Calculated properties

According to r2SCAN meta-GGA, rhombohedral Zn₂GaCr₃Se₈ [R-3m, #166] has an ab-plane hole mass of 0.89 mₑ and a hole effective mass along [001] of 1.9 mₑ.
According to r2SCAN+rVV10, monoclinic KSnVSe₄ [Pm, #6] has a mh* along b of 0.46 mₑ and an a-axis hole effective mass of 1.1 mₑ.